β-OsP4 in P-1, (22-1) surface, ending in 2 P over Os3P8
functional: DFT (r2SCAN)
E − E$_{VBM}$ of occupied surface states: 0.22 eV
empty surface state depth below E$_C$: 0.90 eV
isotropic surface stress f (tensile positive): 0.7 N/m

FeIn(BO3)2 in R-3, (10-14) surface, ending in O over O and FeInB2O2
functional: r2SCAN+U
E − E$_{VBM}$ of occupied surface states: 0.56 eV
isotropic surface stress f (tensile positive): 2.0 N/m

Ba$_2$LaAg$_5$S$_6$(31-1) surface in C2/m, S-terminated, with Ag beneath
functional: DFT (r2SCAN)
E − E$_{VBM}$ of occupied surface states: 0.10 eV
isotropic surface stress f (tensile positive): 0.2 N/m

Sr$_2$GaNbO$_6$(100) surface in I4/m, terminated by 2 O, with Sr$_2$GaNbO$_2$ beneath
functional: DFT (r2SCAN)
E − E$_{VBM}$ of occupied surface states: 0.72 eV
isotropic surface stress f (tensile positive): 0.2 N/m

MgZrF6 in Fm-3m, (100) surface, ending in half a plane of F over MgZrF4
functional: DFT (r2SCAN)
E − E$_{VBM}$ of occupied surface states: 0.26 eV
isotropic surface stress f (tensile positive): 0.9 N/m

Y$_2$As$_4$O$_9$(010) surface in P-1, O-terminated, with Y beneath
functional: DFT (r2SCAN)
E − E$_{VBM}$ of occupied surface states: 0.15 eV
empty surface state depth below E$_C$: 0.42 eV
isotropic surface stress f (tensile positive): 0.2 N/m

glaserite-type Cs$_{1.5}$Na$_{0.5}$MoO$_4$(01-11) surface, terminated by half a plane of Cs, with O beneath
functional: DFT (r2SCAN)
E − E$_{VBM}$ of occupied surface states: 0.20 eV
isotropic surface stress f (tensile positive): 0.4 N/m

lithiowodginite (LiTa$_3$O$_8$), (22-1) facet, O-terminated, with O, 2 O, O, O and LiTa$_3$ beneath
functional: DFT (r2SCAN)
E − E$_{VBM}$ of occupied surface states: 0.45 eV
isotropic surface stress f (tensile positive): 1.2 N/m

ThP$_2$O$_7$(210) surface in Pa-3, terminated by half a plane of ThO, with O beneath
functional: DFT (r2SCAN)
E − E$_{VBM}$ of occupied surface states: 1.29 eV
empty surface state depth below E$_C$: 2.31 eV
isotropic surface stress f (tensile positive): 1.0 N/m

LiBH$_4$·H$_2$O(010) surface in P2$_1$/c, terminated by 2 H, with O beneath
functional: r2SCAN+rVV10
E − E$_{VBM}$ of occupied surface states: 0.13 eV
isotropic surface stress f (tensile positive): 0.1 N/m

CaMnTeO$_6$(0001) surface in P312, terminated by half a plane of Ca, with 3 O beneath
functional: r2SCAN+U
E − E$_{VBM}$ of occupied surface states: 0.25 eV
isotropic surface stress f (tensile positive): -1.4 N/m

LaCrO3 in R-3c, (11-20) surface, ending in 2 O over O
functional: r2SCAN+U
E − E$_{VBM}$ of occupied surface states: 0.13 eV
empty surface state depth below E$_C$: 0.55 eV
isotropic surface stress f (tensile positive): 1.2 N/m

Ga(NH$_3$)F$_3$(100) surface in Aem2, terminated by half a plane of F, with H$_2$F beneath
functional: r2SCAN+rVV10
E − E$_{VBM}$ of occupied surface states: 0.61 eV
isotropic surface stress f (tensile positive): 0.6 N/m

CaZrSiO$_5$(110) surface in C2/c, O-terminated, with CaSiO, O and O beneath
functional: DFT (r2SCAN)
E − E$_{VBM}$ of occupied surface states: 0.96 eV
isotropic surface stress f (tensile positive): -2.2 N/m

LiScF4 in I41/a, (001) surface, ending in 2 F over LiSc
functional: DFT (r2SCAN)
E − E$_{VBM}$ of occupied surface states: 0.33 eV
isotropic surface stress f (tensile positive): 1.0 N/m

C$_4$H$_6$Mn$_2$O$_6$(010) surface in P2$_1$/c, terminated by O (out of H$_2$O), with 2 H (out of H$_2$O), O, C, Mn, C, HO, HO, C, Mn, C, O, H$_2$O, H$_2$O and O beneath
functional: r2SCAN+U+rVV10
E − E$_{VBM}$ of occupied surface states: 0.18 eV
isotropic surface stress f (tensile positive): -0.4 N/m

TeO$_3$(11-20) surface in R-3c, terminated by 2 O, with O beneath
functional: DFT (r2SCAN)
E − E$_{VBM}$ of occupied surface states: 1.34 eV
isotropic surface stress f (tensile positive): -0.2 N/m

orthorhombic CrVO$_4$(112) surface, terminated by 2 O, with O beneath
functional: r2SCAN+U
E − E$_{VBM}$ of occupied surface states: 0.55 eV
empty surface state depth below E$_C$: 0.31 eV
isotropic surface stress f (tensile positive): 2.4 N/m

Zn$_2$SiO$_4$-III(210) surface in Pnma, O-terminated, with Zn and O beneath
functional: DFT (r2SCAN)
E − E$_{VBM}$ of occupied surface states: 0.38 eV
isotropic surface stress f (tensile positive): -0.8 N/m

Tm$_2$MgSe$_4$(111) surface in Fd-3m, terminated by half a plane of Tm, with Mg beneath
functional: r2SCAN+rVV10
remark: 4f levels left out
E − E$_{VBM}$ of occupied surface states: 0.44 eV
isotropic surface stress f (tensile positive): 0.2 N/m

BaAu$_2$Se$_2$(001) surface in I4$_1$/amd, Se-terminated, with half a plane of Ba and 2 Au beneath
functional: r2SCAN+rVV10
E − E$_{VBM}$ of occupied surface states: 0.17 eV
isotropic surface stress f (tensile positive): 0.4 N/m

Ga$_3$O$_3$(PO$_4$) in R3m, (11-20) facet, GaO-terminated, with O beneath
functional: DFT (r2SCAN)
E − E$_{VBM}$ of occupied surface states: 1.06 eV
empty surface state depth below E$_C$: 0.48 eV
isotropic surface stress f (tensile positive): 5.1 N/m

alpha-NaFeO$_2$(10-14) surface, O-terminated, with NaFe beneath
functional: r2SCAN+U
E − E$_{VBM}$ of occupied surface states: 0.54 eV
isotropic surface stress f (tensile positive): 2.0 N/m